Within DFT-r2SCAN, Rb2NiTe2 (space group Immm) is found to have an optical permittivity ε_opt of 6.42, a min ω_opt(Γ) of 45 1/cm and a highest Γ-point phonon frequency including LO–TO splitting of 237 1/cm.
Within DFT-r2SCAN, Li2GeO3 (space group Cmc21) is found to have an optical permittivity ε_opt of 2.86, a min ω_opt(Γ) of 155 1/cm, a highest Γ-point phonon frequency including LO–TO splitting of 903 1/cm and a mean polar phonon frequency of 416 1/cm.
Sr3As10P4 (space group P21/c) was studied in DFT-r2SCAN, where its optical permittivity ε_opt equals 9.54.
Within DFT-r2SCAN, Cs3LiAg2Te3 (space group Amm2) is found to have an optical permittivity ε_opt of 5.19.
Bi2AlReO8 (space group Pm) was studied in DFT-r2SCAN, where its optical permittivity ε_opt equals 3.55, its min ω_opt(Γ) equals 35 1/cm and its highest Γ-point phonon frequency including LO–TO splitting equals 998 1/cm.
Within DFT-r2SCAN, Na11Te4F3 (space group I-4m2) is found to have an optical permittivity ε_opt of 3.85, a lowest optical phonon frequency of 39 1/cm, a highest Γ-point phonon frequency including LO–TO splitting of 299 1/cm and a frequency ω for in-phase motion of sodium and its periodic copies of 165 1/cm.
Within DFT-r2SCAN, NbVO5 (space group P4) is found to have an optical permittivity ε_opt of 5.05, a min ω_opt(Γ) of 68 1/cm, a highest Γ-point phonon frequency including LO–TO splitting of 1014 1/cm and a mean polar phonon frequency of 228 1/cm.
Experimentally, PbZrO3 (Pbam) has an electronic permittivity of 4.8. rhombohedral PbZrO3 (space group R3m) was studied in DFT-r2SCAN, where its optical permittivity ε_opt equals 5.42, its min ω_opt(Γ) equals 85 1/cm, its highest Γ-point phonon frequency including LO–TO splitting equals 677 1/cm and its mean polar phonon frequency equals 110 1/cm.
RbAgTa2O6 (space group Fm-3m) was studied in DFT-r2SCAN, where its optical permittivity ε_opt equals 5.46, its lowest optical phonon frequency equals -74 1/cm and its highest Γ-point phonon frequency including LO–TO splitting equals 921 1/cm.
Rb2Mg2W3O12 (space group P213) was studied in DFT-r2SCAN, where its optical permittivity ε_opt equals 2.73, its min ω_opt(Γ) equals -28 1/cm and its highest Γ-point phonon frequency including LO–TO splitting equals 998 1/cm.
Within DFT-r2SCAN, double perovskite Sr2ScTaO6 (space group P21/c) is found to have an optical permittivity ε_opt of 4.29, a min ω_opt(Γ) of 79 1/cm, a highest Γ-point phonon frequency including LO–TO splitting of 832 1/cm and a mean polar phonon frequency of 175 1/cm.
Within DFT-r2SCAN, ordered Mg0.25Hg0.5Zn0.25S (space group I-42m) is found to have an optical permittivity ε_opt of 6.28, a min ω_opt(Γ) of 34 1/cm and a highest Γ-point phonon frequency including LO–TO splitting of 362 1/cm.
Within DFT-HSE06, LuTiNbO6 (space group Cm) is found to have an optical permittivity ε_opt of 4.24, a min ω_opt(Γ) of 94 1/cm and a highest Γ-point phonon frequency including LO–TO splitting of 877 1/cm.
Cs2SnSb2 (space group Ibam) was studied in DFT-r2SCAN, where its optical permittivity ε_opt equals 6.47.
Within DFT-r2SCAN, Na2AuSb (space group Cmcm) is found to have an optical permittivity ε_opt of 13.91.
Within DFT-r2SCAN, SnS2O6F2 (space group P21/c) is found to have an optical permittivity ε_opt of 2.76.